phonons alone in r2SCAN, at 300 K run on tetragonal CoNiBe₂ [No. 123] finished: r2SCAN electron mean free path at 300 K = 19.6 nm
phonons alone in r2SCAN, at 300 K run on monoclinic Hf₅TaC₆ [No. 12] finished: r2SCAN electron mean free path at 300 K = 13.4 nm